Pt3SO5 (R3) by HSE06+D3(BJ) -> cell volume (hexagonal axes, Z = 3) 336.3 Å³
Mg2GePbP4 (I-4) by SevenNet-0 (machine-learned potential) -> cell volume (16 atoms) 402.8 Å³
GaPd2Sb (P2_1/c) by r²SCAN -> unit cell volume 286.4 Å³, number of atoms in the cell 16
Ga4In2Te5Se (Cm) by rev-vdW-DF2 -> unit cell volume (Z = 2) 752.2 Å³